First-principles data

Cl4LiPd (P-1); r2SCAN+rVV10; effective mass of electrons 3.30 m0
CuO3P (C2/m); DFT-r2SCAN; effective mass of electrons 0.76 m0